DFT results

Within AM05, Pb2TlRbCl6 [R3] is found to have a hole effective mass (harmonic mean over directions) of 0.402 m_e. MnP-type CoAs was studied in r²SCAN, where its Co-projected mean phonon frequency equals 196 1/cm and its As-projected mean phonon frequency equals 195 1/cm. Ag3FrO2 [P-3m1] was studied in HSE, where its calculated lowest direct bandgap equals 2.70 eV, its calculated band gap with SOC equals 2.46 eV and its calculated lowest direct energy gap with spin–orbit effects equals 2.67 eV. Within AMSET without the carriers' screening of phonons (r2SCAN's bands fitted to HSE06's, with spin-orbit coupling), L21 TiFe2Si (temperature: 900, bands: hse06, carriers: holes, doping: 19) is found to have a hole mobility at 900 K (AMSET) of 35 cm²/Vs, a hole mobility μ_h at 900 K along the second-highest-mobility axis (AMSET) of 35 cm²/Vs, a POP share of the total hole scattering rate at 900 K (pure crystal) of 94 %, an intrinsic hole–polar-phonon scattering rate at 900 K of 65.3 per ps, a μ_p from AMSET at 900 K and 10¹⁹ holes/cm³ of 34 cm²/Vs and a σ (p = 10¹⁹ cm⁻³, 900 K, AMSET) of 54 S/cm. InIr2La6 [C2/m] was studied in r²SCAN, where its electric field gradient V_zz at In equals -2.22 ×10²¹ V/m², its EFG asymmetry (In) equals 0.31, its abs(C_Q) for In equals 41.4 MHz and its highest NQR transition frequency for In equals 6.84 MHz. Within r2SCAN+U, Co3Ca2O8 [P-1] (at 600 K) is found to have a frequency at 50% cumulative lattice thermal conductivity for 100 nm grains of 112 1/cm and a frequency at 90% cumulative lattice thermal conductivity for 100 nm grains of 276 1/cm. A Te antisite on the As site (Te_As) in monoclinic As2Te3 (site 4i at 0.12 0 0.44) was studied in DD-RSH-CAM (remark: further charges may be stable), where its donor level (1+/0) above E_v equals 0.63 eV and its donor level (1+/0) below E_c equals 0.00 eV. Within r2SCAN+U, Ca2MgFeC4O12 [P-1] is found to have a mean on-site interatomic force constant (IFC) for Ca of 124 N/m, a mean on-site interatomic force constant (IFC) for Mg of 153 N/m, a mean on-site interatomic force constant (IFC) for Fe of 163 N/m, a mean on-site interatomic force constant (IFC) for C of 902 N/m and a mean on-site interatomic force constant (IFC) for O of 398 N/m. Within r²SCAN, Nb6C2O3N [Cm] is found to have an average distance d_avg from N to the 5 nearest atoms of 2.152 angstrom and an average distance d_avg from O to the 5 nearest atoms of 2.193 angstrom. Within r2SCAN+rVV10, In2ZnTeSe3 [P1] is found to have a pressure coefficient of the band gap dE_g/dP of 23.9 meV/GPa, a calculated hydrostatic deformation potential of the gap (dE_g/dlnV) of -0.86 eV, a calculated derivative of the smallest direct gap with respect to ln V of -0.86 eV and a bulk modulus of 36.0 GPa. Within r2SCAN+rVV10, scheelite-type NaIO4 is found to have a bulk elastic modulus of 39 GPa. Within r²SCAN, AlGa2V6 [P-1] is found to have an abs(C_Q) for Al of 6.07 MHz and a highest NQR transition frequency for Al of 1.63 MHz. Within r²SCAN, Ir2SrO6 [P-31m] (+1.8% shear strain between [11-20] and [1-100]) (remark: doubtful) is found to have a lowest optical-branch frequency at the BZ center (negative for an imaginary mode) of -40.92 1/cm. In4Pd4Y3 [Immm] was studied in r²SCAN, where its electric field gradient V_zz at In equals -9.62 ×10²¹ V/m², its EFG asymmetry (In) equals 0.26, its abs(C_Q) for In equals 180 MHz and its highest NQR transition frequency for In equals 29.8 MHz. SnMg4GeO8 [F-43m] was studied in r2SCAN+D3(BJ), where its electron band mass equals 0.33 m_e. Within r²SCAN, Ga4RuNi2Ca [R-3m] is found to have a plasma frequency ω_p of 3.90 eV, an rms Fermi velocity ⟨v_F²⟩^(1/2) of 4.41 ×10⁵ m/s, an interconnect figure of merit ρλ of 17.4 ×10⁻¹⁶ Ω m², a smallest intraband plasma frequency of 1.82 eV, a maximum Drude plasma frequency of 4.60 eV and a ρλ along the most favorable axis of 12.9 ×10⁻¹⁶ Ω m². MgHfGa [P63/mmc] was studied in r²SCAN, where its volume equals 19 Å³/atom. Within r2SCAN+rVV10, GaLaSe2 [Cm] (at 600 K) is found to have a lattice component of thermal conductivity (κ_l) of 1.3 W/(m·K), a lattice contribution to thermal conductivity in the isotopically pure limit of 1.3 W/(m·K), a lattice thermal conductivity κ_L for 100 nm grains of 1.0 W/(m·K), a phononic thermal diffusivity of 0.76 mm²/s, an isochoric volumetric heat capacity of 1.66 MJ/(m³ K) and a heat-capacity-weighted phonon–phonon linewidth in per cent of frequency of 4.0. Within r2SCAN+SOC, NaCl-type TbSb (remark: The undoped crystal's own electrons and holes change the coefficient by 10 μV/K or more up to 10²¹ per cm³ at 300 K, up to 10²¹ at 600 K and up to 10²¹ at 900 K, and the second set's often at heavier doping and lower temperature too. Those values, of which some even have their sign reversed, hang on the overlap, and on giving electrons and holes the same relaxation time. r2SCAN can close a real gap. In the DFT code and without spin-orbit coupling, HSE06 gives these bands no gap) is found to have an intrinsic conductivity per unit relaxation time (σ/τ) at T = 300 K of 110 ×10¹⁸ per Ω m s, an intrinsic conductivity per unit relaxation time (σ/τ) at T = 600 K of 110 ×10¹⁸ per Ω m s and an intrinsic conductivity per unit relaxation time (σ/τ) at T = 900 K of 120 ×10¹⁸ per Ω m s. KTl2YF6 [P21/c] was studied in r²SCAN, where its n(K 3p) per atom summed over filled states equals 6.0, its centre of gravity of the occupied K 3p states with respect to the top of the valence band equals -10.31 eV, its n(Tl 6s) per atom summed over filled states equals 1.9, its centre of gravity of the occupied Tl 6s states with respect to the top of the valence band equals -1.83 eV, its n(Tl 6p) per atom summed over filled states equals 0.4 and its centre of gravity of the occupied Tl 6p states with respect to the top of the valence band equals -2.39 eV. C16H14BrNO2 [P21] was studied in r2SCAN+rVV10, where its energy above the convex hull equals 251 meV atom⁻¹, its cohesive energy E_c equals 5.04 eV/atom and its ρ equals 1.61 g/cc. Ba4GeN4 [P-1] was studied in r²SCAN, where its ⟨q_Bader⟩(Ba) equals 1.31 e, its ⟨q_Bader⟩(Ge) equals 1.76 e and its ⟨q_Bader⟩(N) equals -1.75 e. Within r2SCAN+rVV10 shifted to the HSE06 gap, PdKAsS4 [I4/mcm] is found to have a calculated absorption onset relative to the band gap of 0.65 eV, a direct absorption edge (α = 10 μm⁻¹) of 3.42 eV, a direct-transition absorption coefficient α(589 nm) of 0.00 per μm and an ideal solar conversion efficiency of a 0.5 micron thick PV cell without phonon-assisted absorption of 2.8 %. Within r2SCAN+rVV10, InBi2K3S6 [C2/m] is found to have an energy above the convex hull of 12 meV atom⁻¹, a cohesive energy E_c of 3.42 eV/atom, a ρ of 4.52 g/cc and a formation energy with SOC of -0.950 eV/atom. C28H34N8O8S2 [P-1] was studied in r2SCAN+rVV10, where its electron effective mass along a direction 2° from [100] equals 7.6 m_e. ScGeSi [Cmcm] was studied in r2SCAN, quasi-harmonic to first order, where its mean linear thermal expansion coefficient at 300 K from r2SCAN equals 13.5 ppm/K, its mean α_L (r²SCAN, 300–1000 K) equals 14.47 ppm/K, its average Grüneisen parameter at 300 K (r2SCAN) equals 1.58 and its (∂P/∂T)_V at 300 K (r2SCAN) equals 3.39 MPa/K. Within r2SCAN+U, α-NaVO5P is found to have a modulus of elasticity in shear of 60.4 GPa, a modulus of elasticity in tension of 151 GPa, a Poisson's ratio ν of 0.25, a ρ of 3.49 g/cc, a bulk modulus of 94.8 GPa and a universal anisotropy index A^U of 0.60. Within r2SCAN+D3(BJ), HfMgSiO5 [Cc] is found to have a lowest optical-branch frequency at the BZ center (negative for an imaginary mode) of 87.70 1/cm, a direction-averaged optical dielectric constant of 3.187 and a static refractive index n(0) averaged over directions of 1.785. Within r2SCAN+rVV10, TlInSn2Br6 [R3] (remark: has imaginary modes; without LO-TO splitting) is found to have an ω_max(Γ) of 180 1/cm. Within r2SCAN+rVV10, C22H26N4O2S2 [P-1] is found to have an electric field gradient V_zz at O of -15.3 ×10²¹ V/m², an EFG asymmetry (O) of 0.17, an abs(C_Q) for O of 9.48 MHz, a highest NQR transition frequency for O of 2.83 MHz, an electric field gradient V_zz at S of 20.4 ×10²¹ V/m² and an EFG asymmetry (S) of 0.75. Within r²SCAN, LaCa3Ge2 [Pmc2_1] is found to have a 44 component of the elastic stiffness tensor in Voigt notation of 19.4 GPa, a 55 component of the elastic stiffness tensor in Voigt notation of 34.4 GPa and a 66 component of the elastic stiffness tensor in Voigt notation of 22.3 GPa. Within HSE, the V 2p3/2 core level of Li3VO4 [Pmn21] is found to have a core-level-to-VBM binding energy difference of 513.91 eV.